When eitelite Na₂Mg(CO₃)₂ is calculated with revTPSS, the unit-cell volume (hexagonal axes) is 351.1 Å³ and the number of atoms in the cell is 33.